* IrIn3F (No. 65): r2SCAN+rVV10 interband ε2 at 0.5 eV 14, interband ε2 at 0.75 eV 2.8, interband ε2 at 1 eV 1.0, interband ε2 at 1.25 eV 0.49, interband ε2 at 1.5 eV 0.29, interband ε2 at 2 eV 0.90
* ordered Sc0.25Al0.75N (No. 8), oxygen substitutional on nitrogen (ON), 2a site, fractional coordinates 0.56, 0, 0.25, growth limit where the defect forms most readily: r2SCAN with HSE06 band edges (remark: further charges may be stable) ΔEf(q = +1) with the Fermi energy at the VBM -2.98 eV, ΔEf(q = -1) with the Fermi energy at the VBM 6.14 eV
* PtGeO4 (No. 12), 300 K: r2SCAN+rVV10 median mean free path of heat-carrying phonons 120 nm, median phonon group velocity (heat-carrying modes) 4.1 km/s, median phonon lifetime (heat-carrying modes) 30 ps
* CsAg3S2 (No. 12): HSE06+SOC conductivity-to-relaxation-time ratio (undoped, most conductive direction, 900 K) 0.0031 ×10¹⁸ per Ω m s, undoped electrical conductivity over relaxation time along the second principal axis at 900 K 0.0020 ×10¹⁸ per Ω m s, undoped electrical conductivity normalised by relaxation time τ (third principal axis, 900 K) 0.0019 ×10¹⁸ per Ω m s
* BaCaZr2O6 (No. 65): r2SCAN ΔE(VB1–VB2) 0.01 eV
* Tl2HfI4Cl2 (No. 12): r2SCAN+rVV10 E_hull 7 meV per atom, E_coh per atom 3.43 eV atom⁻¹, mass density 6.21 g/cc, formation energy E_f calculated with spin–orbit coupling (SOC) -1.177 eV atom⁻¹
* fergusonite SmNbO4: r2SCAN ε∞ 4.45, lattice contribution to the static dielectric constant 15.6, optical index n 2.11, birefringence 0.109, sub-gap reflectivity R 0.127, electronic part of the polarisability (αel) 9.92 Å³ per formula unit
* Y5Ga2Te (No. 140): r2SCAN electron count per formula unit in the interstitial region 0.21